formula  space group  system  functional  Os Mössbauer isomer shift with respect to the ¹⁸⁹Ir source [mm/s]
Ra₃OsO₆  I4/m, #87  189Os Mössbauer spectrum  DFT-r2SCAN  -1.03